r²SCAN+rVV10 run on Zr5As2Te4 [R-3m] finished: unit cell volume (hexagonal axes) = 804.9 Å³, number of atoms in the cell = 33
SevenNet-l3i5 (machine-learned potential) run on GeSi [P21] finished: unit cell volume = 284.5 Å³, number of formula units Z = 6
DFT (PBEsol) run on Cu2Ga3Sc6Sn [I4mm] finished: unit cell volume = 438.3 Å³, number of formula units Z = 2
DFT (r2SCAN) run on ScAgNiGa [P63mc] finished: unit cell volume = 130.8 Å³, number of formula units Z = 2, volume per atom = 16.35 Å³
DFT (PBE) run on BrCs2PPb [Cmmm] finished: unit cell volume (Z = 2) = 453.9 Å³, volume per atom = 45.39 Å³
SG4 run on SiTaZr [I4/mmm] finished: unit cell volume (12 atoms) = 213.4 Å³
DFT (r2SCAN) run on Ni3In2Sb [P6/mmm] finished: unit cell volume = 102.2 Å³, number of formula units Z = 1, volume per atom = 17.04 Å³
DFT (PBEsol) run on Ge3Si5Sn2 [Imm2] finished: unit cell volume (20 atoms) = 468.4 Å³
PET-MAD-S 1.6 (machine-learned potential) run on Li3In [Fm-3m] finished: unit cell volume (Z = 4) = 293.4 Å³
DFT (PBE) run on Ag3AsSe4 [I-42m] finished: unit cell volume = 430.6 Å³, number of atoms in the cell = 16, volume per atom = 26.91 Å³
DFT (PBE) run on Hf2O8SnZr [Pm] finished: unit cell volume (12 atoms) = 138.7 Å³, volume per atom = 11.56 Å³
DFT (PBE) run on yttrium monoantimonide [Immm] finished: unit cell volume = 119.4 Å³, number of atoms in the cell = 4